Formula  Space group  Case  Method  Remark  Result
tetragonal Mo3P2  P4/mbm, tetragonal  -  r2SCAN meta-GGA  -  reflectance at 589 nm 67.34 %; refractive index at 589 nm 2.627; extinction coefficient at 589 nm 4.362; refractive index at 193 nm 2.383; extinction coefficient at 193 nm 2.279
orthorhombic In2MoSbO8  Cmmm, orthorhombic  -  r²SCAN+U  -  nearest neighbours (Mo–O) 1.89 Å; nearest neighbours (Sb–O) 1.95 Å; nearest neighbours (In–O) 2.11 Å
hexagonal Ta3GaC2  P6_3/mmc, hexagonal  dilute limit of Al doping  r2SCAN meta-GGA  it replaces Ga; with a chemical potential of -0.29 eV for the replaced atom  heat of solution from its element -0.34 eV
Y26Ni4Co9PdSi13I25  R3  (0001) surface  PET-MAD, on structures that it relaxed and DFT didn't  on the first side of (0001), next to Pd, Si and Y  barrier to splitting gaseous H2 by a learned potential, which relaxed the structures 0.87 eV; energy of H2's fragments side by side by a learned potential, which relaxed the structures 0.80 eV
rhombohedral NaCaY(SO4)3  R3c, rhombohedral  -  r2SCAN meta-GGA  -  nearest neighbours (S–O) 1.46 Å; nearest neighbours (Y–O) 2.23 Å; nearest neighbours (Ca–O) 2.26 Å; nearest neighbours (Na–O) 2.53 Å
rhombohedral Sn2Bi2STe4  R3m, rhombohedral  -  r2SCAN meta-GGA  doubtful  mean electron mass 0.22 electron masses
AmWO4  C2/c  -  r²SCAN+U  -  magnetisation 1.04 T; spin polarisation at Fermi level 100 %
trigonal Ba3Bi2TeO9  P-3c1, trigonal  -  r2SCAN meta-GGA  -  calculated band gap 2.62 eV
ScHf5C6  C2/m  (010) surface, 4.9 Å film  r²SCAN+SOC  doubtful: it includes the strain energy of another functional's geometry  surface energy 3.97 J/m²
monoclinic ordered PtTe1.5S0.5  C2/m, monoclinic  -  r²SCAN+rVV10  -  colour CIELAB (L*) 75; colour CIELAB (a*) -1; colour CIELAB (b*) 0.00; colour CIELAB (C*) 1
tetragonal Ce2PuO4Te  P4/mmm, tetragonal  -  r²SCAN+U  -  site moments (Ce) 0.80 μB; site moments (Pu) 3.97 μB; site moments (O) -0.04 μB
monoclinic Ba5Sb5As2  C2/m, monoclinic  -  r²SCAN+rVV10  -  mean Bader charge (Ba) 1.27 e; mean Bader charge (Sb) -0.95 e; mean Bader charge (As) -0.78 e
ZnInGaO4  Cmcm  holes  r²SCAN+SOC  -  highest power factor over relaxation time (300 K) 19 ×10¹⁰ W/(m K² s); highest power factor over relaxation time (600 K) 42 ×10¹⁰ W/(m K² s); highest power factor over relaxation time (900 K) 56 ×10¹⁰ W/(m K² s)
Ga2SeS  P2/m  sheet, 1 layer  r²SCAN+D4  -  calculated smallest direct gap 2.658 eV
orthorhombic ordered Cd0.5Zn0.5Se  Pmn2_1, orthorhombic  Zn-site Li, in the growth that favours it most  r²SCAN+rVV10 with HSE06 band edges  -  formation energy with Fermi level in mid gap 0.02 eV
triclinic CaFe2NpO6  P1, triclinic  -  HSE06 hybrid DFT  -  calculated band gap 1.36 eV